Simulation summary

At the PBEsol level, CoIr3Ru2 (space group Amm2) (ε_[100] = -2%, uniaxial) shows a longest Ir bond length in the first coordination shell of 2.773 angstrom and a strain averaged over the two transverse directions of 0.558 %.